HSE06 fit to orders predicts that Mn6GePo4 (space group No. 139) (transition: Néel) has a mean-field T_N from exchange constants fitted to magnetic orderings in HSE06 of 997 K, a Curie–Weiss temperature Θ_CW from a spin-model fit to HSE06 energies of magnetic orders of -1480 K, a width of the magnon spectrum from mapping HSE06 energies of magnetic orders onto a spin model of 111 meV and a magnon speed from a fit to HSE06 energies of magnetic configurations of 29.3 km/s.